Computed values

Q: What does r2SCAN+rVV10 shifted to the HSE06 gap give for Na2ScNpTe4 (P2/m)?
A: The refractive index at 589 nm nearly normal to the ab plane is 2.81, the refractive index for 589 nm light polarised parallel to the b-axis is 3.62 and the principal refractive index at 589 nm (4° from a) is 3.73.